formula  space group  theory  C_abs/V of a small sphere in water (400–700 nm) [μm²/μm³]  C_abs/V of a small sphere in water (700–1350 nm) [μm²/μm³]
TiTaP2  P-3m1  r2SCAN meta-GGA  14  5.5